First-principles data

BeKCsH<sub>4</sub> [Cmcm, no. 63] | HSE06 | calculated band gap 4.95 eV
TiGe<sub>2</sub> [I4/mmm, no. 139], same cell size and shape as MoGe<sub>2</sub> | HSE06 | calculated band gap 0.00 eV; vs observed: unstrained TiGe2 (Fddd): band gap 0 eV (metallic, no gap)